Simulation summary

Q: What does r2SCAN meta-GGA give for VRuRhAl in F-43m, no. 216?
A: The mean atomic volume is 13.4 Å^3/atom.

Task: estimate the r2SCAN+D3(BJ) result for AuScBrI3 in P1.
Answer: mean atomic volume 39.0 Å^3/atom